Calculations on HgMg$_3$Te$_4$ [P$\bar{4}$3m, No. 215] with r2SCAN, harmonic, at constant volume yield a harmonic heat capacity at 298 K by r2SCAN of 189.6 J/(mol K).
Calculations on Zn$_6$PdNi$_5$ [Cmmm, No. 65] with DFT (r2SCAN) yield an energy above hull of 17 meV/atom, a cohesive energy of 3.31 eV/atom, a states at Fermi level of 0.26 per eV per atom, an unenhanced Sommerfeld coefficient of 7.3 mJ/(mol K²) and a density of 9.14 g/cm³.
With DFT (PBEsol), we obtain for CdHgSTe [R3m, No. 160] a lowest optical phonon at the zone centre (negative if imaginary) of 24.58 cm⁻¹, a mean linear thermal expansion coefficient at 300 K of 6.710 10⁻⁶/K, a mean Grüneisen parameter at 300 K of 0.714, a heat capacity at constant pressure at 300 K of 96.36 J/(mol K) and an entropy at 298.15 K of 182.96 J/(mol K).
Calculations on Bi$_2$Ca$_4$Te [I$\bar{4}$2d, No. 122] with r2SCAN+rVV10 yield a vibrational entropy (50 K) of 46.2 J/(mol K), a vibrational entropy (100 K) of 121.1 J/(mol K), a vibrational entropy (200 K) of 226.1 J/(mol K), a vibrational entropy (298 K) of 291.9 J/(mol K), a vibrational entropy (600 K) of 412.3 J/(mol K) and a vibrational entropy (1000 K) of 501.2 J/(mol K).
With DFT (r2SCAN), we obtain for SnCuGd [P6$_3$mc, No. 186] an energy above hull of 6 meV/atom, a cohesive energy of 4.36 eV/atom, a states at Fermi level of 0.11 per eV per atom, an unenhanced Sommerfeld coefficient of 0.75 mJ/(mol K²), a density of 8.56 g/cm³ and a formation energy with spin-orbit coupling of -0.632 eV/atom.
With DFT (r2SCAN), we obtain for Mg3Pd12Te [P4/mmm] an energy above hull of 43 meV/atom, a cohesive energy of 3.94 eV/atom, a states at Fermi level of 0.91 per eV per atom, an unenhanced Sommerfeld coefficient of 34.4 mJ/(mol K²), a density of 9.87 g/cm³ and a formation energy with spin-orbit coupling of -0.395 eV/atom.
Calculations on Pd$_{21}$Ge$_8$ [I4$_1$/a, No. 88] with DFT (r2SCAN) yield an isochoric heat capacity (50 K) of 267 J/(mol K), an isochoric heat capacity (100 K) of 516 J/(mol K), an isochoric heat capacity (200 K) of 658 J/(mol K), an isochoric heat capacity (298 K) of 693 J/(mol K), an isochoric heat capacity (600 K) of 716 J/(mol K) and an isochoric heat capacity (1000 K) of 719 J/(mol K).
With DFT (r2SCAN), we obtain for NiPd3Pt4 [C2/m] an energy above hull of 28 meV/atom, a cohesive energy of 5.01 eV/atom, a states at Fermi level of 1.26 per eV per atom, an unenhanced Sommerfeld coefficient of 23.84 mJ/(mol K²), a density of 16.37 g/cm³ and a formation energy with spin-orbit coupling of -0.050 eV/atom.
Calculations on Ni$_3$Co$_4$Ag [P3m1, No. 156] with PBEsol+DMFT yield an electronic heat capacity coefficient γ of 95.92 mJ/(mol K²).
Calculations on NiCo$_3$Se$_8$ [C2/m, No. 12] with PBEsol+DMFT yield an electronic heat capacity coefficient γ of 17.78 mJ/(mol K²).
With r2SCAN+rVV10, we obtain for Ta$_3$BaSe$_6$ [P6$_3$/mcm, No. 193] an energy above hull of 0.0 meV/atom, a cohesive energy of 5.59 eV/atom, a states at Fermi level of 0.40 per eV per atom, an unenhanced Sommerfeld coefficient of 9.5 mJ/(mol K²), a density of 7.41 g/cm³ and a formation energy with spin-orbit coupling of -1.244 eV/atom.
Calculations on lanthanum orthoarsenate (LaAsO4) [I4$_1$/amd, No. 141] with a learned potential, quasi-harmonic to first order, at constant pressure, without any electrons' part, on a structure that the potential relaxed and DFT didn't yield a heat capacity at constant pressure at 300 K by a learned potential of 111.6 J/(mol K).
Calculations on Ag$_3$Ti [P6$_3$/mmc, No. 194] (under biaxial strain of -1% in the (0001) plane) with PBEsol+DMFT yield an electronic heat capacity coefficient γ of 19.004 mJ/(mol K²).
With DFT (r2SCAN), we obtain for TiYO$_3$F [C2/m, No. 12] a vibrational entropy (50 K) of 6.6 J/(mol K), a vibrational entropy (100 K) of 27.0 J/(mol K), a vibrational entropy (200 K) of 75.0 J/(mol K), a vibrational entropy (298 K) of 117.0 J/(mol K), a vibrational entropy (600 K) of 207.6 J/(mol K) and a vibrational entropy (1000 K) of 280.2 J/(mol K).
With r2SCAN+rVV10, we obtain for YSb$_2$ [C2/m, No. 12] an energy above hull of 48 meV/atom, a cohesive energy of 4.20 eV/atom, a states at Fermi level of 0.27 per eV per atom, an unenhanced Sommerfeld coefficient of 1.92 mJ/(mol K²), a density of 6.68 g/cm³ and a formation energy with spin-orbit coupling of -0.892 eV/atom.
With DFT (r2SCAN), we obtain for La5ON4 [Immm] an energy above hull of 2 meV/atom, a cohesive energy of 6.05 eV/atom, a states at Fermi level of 0.18 per eV per atom, an unenhanced Sommerfeld coefficient of 4.2 mJ/(mol K²) and a density of 6.95 g/cm³.